Calculated properties

- AgAsTeO6 [P-31c], point defect Mo_{As}: r2SCAN with HSE06 band edges Franck–Condon shift for hole capture at charge 0 0.47 eV, mean energy of the phonons coupled to hole capture by a centre of charge 0 68 meV, emission FWHM at 300 K for hole capture in charge state 0 0.45 eV
- delafossite silver indium oxide [R-3m], point defect O_{i}: r2SCAN with HSE06 band edges (remark: further charges may be stable) Franck–Condon shift for hole capture at charge 0 0.26 eV, mean energy of the phonons coupled to hole capture by a centre of charge 0 39 meV, HR factor S, lower limit (h⁺ capture, charge state 0) 6.8